hexagonal Ru₂B₃ [P6₃/mmc], point defect Pb(Ru), 1 in every 16 substituted; SOGGA11; electronic density of states near the Fermi level (within about 0.4 eV): 0.284 states/eV per atom
monoclinic Rh₆PdCu [C2/m], (001)-plane biaxial strain: +0.75%; HSE06 hybrid DFT; electronic density of states near the Fermi level (within about 0.4 eV): 0.882 states/eV per atom